Simulation summary

- LuTe (space group P-6m2): r2SCAN+rVV10 width of the clear window above the lowest plasmon 0.47 eV, width of the hyperbolic range of photon energy 0.00 eV, chroma C* 5, lightness L* 66, redness a* 1, yellowness b* -4